Simulation summary

compound, symmetry, functional, remark, result
Cs4MnPbS4, I222, GGA-PBE, -, magnetic moment 0.00 μB per formula unit
calcium hafnate, R-3, r²SCAN, -, total spin moment 0.00 μB per formula unit
As14Cs10I2MoO3S, P1, r2SCAN+rVV10, -, total magnetic moment per formula unit 0.00 μB
N3Zr4, C2/m, r²SCAN, -, net magnetic moment 0.00 μB/formula unit
iron orthoniobate, P21212, r2SCAN+rVV10, -, magnetic moment 0.00 μB/formula unit
FeKO4Ru, I-4, GGA-PBE, -, total spin moment 1.00 μB/formula unit
orthorhombic perovskite lutetium cobaltite, -, r²SCAN, -, net magnetic moment 0.00 μB per formula unit
BeGeLi, F-43m, r²SCAN, -, magnetic moment 0.00 μB/formula unit
AgAlHg2Te4, I-42m, r²SCAN, -, magnetic moment 0.00 μB per formula unit
AlMnSi, P42/mmc, PBEsol+SOC, another spin order may be lower, magnetic moment per formula unit 0.97 μB
V2MnRu3, P4/mmm, GGA-PBEsol, not the ground state, magnetic moment 4.29 μB/formula unit
Fe4NiPt3, Pmmm, LDA, another spin order may be lower, magnetic moment 12.77 μB per formula unit
Co3Mo2Ru, R-3m, TM, another spin order may be lower, net magnetic moment 4.38 μB per formula unit
Gd4K2Na2Nb2O13, C2/c, r²SCAN, -, total spin moment 0.00 μB/formula unit
HfSn15O32, Fmmm, r2SCANh, -, total magnetic moment 0.00 μB per formula unit
CsPbTl, I-42m, r²SCAN, -, magnetic moment 0.00 μB per formula unit